With r2SCAN+rVV10, we obtain for caesium sulfide (space group No. 225) (without spin polarization) a formation energy of -1.26 eV per atom. Measurements on Cs2S (Pnma) find a formation enthalpy of -1.243 eV/atom (single crystal, 298 K).

With GGA-PBEsol, we obtain for ZnO (space group F-43m) (+2.4% biaxial strain in the (001) plane) a lowest zone-center optical phonon frequency (negative if imaginary) of 354.6 cm-1, a mean κ_lat (T = 300 K) of 49.43 W/(m·K), a basal-plane (⊥ c) lattice thermal conductivity at T = 300 K of 49.42 W/(m·K), a c-axis lattice thermal conductivity at 300 K of 49.44 W/(m·K) and a κl,avg (300 K, no isotope scattering) of 54.92 W/(m·K). In the lab, unstrained ZnO (P63mc) shows a thermal conductivity of 54 W/(m K) (single crystal, along c, 300 K). In the lab, unstrained ZnO (hexagonal, P63mc) shows a thermal conductivity of 54 W/(m K) (300 K, mean over crystal axes). In the lab, unstrained ZnO (wurtzite, P63mc) shows a thermal conductivity of 60 W/(m K) (in the basal plane).